Computed values

HSE06 run on Ba3YMo2O9 (C2/m) finished: maximum absolute local magnetic moment on Mo (atomic-sphere integration) = 0.63 Bohr magnetons
HSE06 run on Rb₂YbCuCl₆ (Fm3̄m) finished: maximum absolute local magnetic moment on Yb (atomic-sphere integration) = 0.97 Bohr magnetons